When cubic CdSb (space group F-43m, No. 216) is calculated with PET-OMat-S (machine-learned potential), the unit cell volume (8 atoms) is 280.8 Å³.